First-principles data

r2SCAN+rVV10 gives MoSi2(001) on Ta2O5(110) a shortest film–substrate distance of 1.73 Å and an interface dipole (ID) of 0.568 eV.

the Bethe-Salpeter equation (on r2SCAN's bands) predicts that Mg3O4Ru (No. 217) (gap: HSE06) has an Eb^BSE (lowest singlet exciton) of 2.075 eV, a splitting between the lowest singlet and the first non-dark singlet of 9 meV and a singlet–triplet energy gap ΔEST of 531.7 meV.

PBEsol+DMFT gives Ge2Mn2Sm (No. 139) a max. long-lived d moment (PM state) of 2.283 μB and a largest instantaneous d-electron local moment of 2.842 μB.

PET-OMat-S+D3(BJ) (machine-learned potential) predicts that RbLiSe (P4/nmm) has a V/N of 25.5 A^3/atom.

r2SCAN+rVV10 with HSE06 band edges predicts that the hexagonal Si3N4(11-20)/KAuO2(011) interface has a valence band discontinuity ΔEv (positive if higher in Si3N4) of -0.219 eV and a conduction band discontinuity ΔEc (positive if higher in Si3N4) of 2.67 eV.

r2SCAN meta-GGA predicts that ordered Ba0.5Sr0.5TiSiO5 (No. 7) has a D_calc of 4.40 g/cm3, a decomposition energy ΔEd (compound minus competing phases) of 42 meV atom⁻¹ and an E_coh of 6.45 eV per atom.

r2SCAN+rVV10 gives Ge4Se3S (P-1) an E_form of -0.23 eV per atom.

PBEsol+SOC gives RuIr3 (Pm-3m) a N(E) within ~0.4 eV of EF of 0.934 states/eV per atom.

r2SCAN meta-GGA gives Cu2IrO5 (No. 15) an average phonon frequency of the Cu atoms of 214 1/cm, an average phonon frequency of the Ir atoms of 191 1/cm and an average phonon frequency of the O atoms of 443 1/cm.

r2SCAN meta-GGA gives Cu4Ni2Y (No. 139) a mean Bader charge on yttrium atoms of 1.69 e, a mean Bader charge on nickel atoms of -0.21 e and a mean Bader charge on copper atoms of -0.32 e.

r2SCAN with HSE06 band edges predicts that a vacant Ga site in ordered Ga0.25Al0.75N (No. 6) (remark: further charges may be stable) has a (0/-1) defect level above the top of the valence band of 2.08 eV, a (0/-1) defect level below the bottom of the conduction band of 2.85 eV, a (-2/-3) defect level above the top of the valence band of 3.30 eV and a (-2/-3) defect level below the bottom of the conduction band of 1.63 eV.

r2SCAN+SOC gives C2H9B3Cl2N4 (No. 2) a SOC-induced valence-band spin splitting of 0.00 meV, a valence-band spin-splitting coefficient α of 0.00 eV Å, a spin splitting of the conduction band of 0.00 meV and a conduction-band spin-splitting coefficient α of 0.00 eV Å.

r2SCAN+rVV10 gives P63/m Si3N4(0001) on Fm-3m CeO2(111) a work of separation W_sep of 3.10 J m-2, a shortest film–substrate distance of 1.66 Å and an interface dipole (ID) of 1.57 eV.

r2SCAN meta-GGA gives Fe2NiAl4 (I4/mmm) an incompressibility of 124 GPa.

r2SCAN meta-GGA predicts that Cu2Ir2Zn5 (No. 2) has an interband part of Im ε(ω) at a photon energy of 0.5 eV of 46, an interband part of Im ε(ω) at a photon energy of 0.75 eV of 35, an interband part of Im ε(ω) at a photon energy of 1 eV of 36, an interband part of Im ε(ω) at a photon energy of 1.25 eV of 29, an interband part of Im ε(ω) at a photon energy of 1.5 eV of 22 and an interband part of Im ε(ω) at a photon energy of 2 eV of 22.

r2SCAN meta-GGA gives GaMnNi3 (No. 15) a mean Bader charge on manganese atoms of 0.64 e, a mean Bader charge on nickel atoms of -0.30 e and a mean Bader charge on gallium atoms of 0.25 e.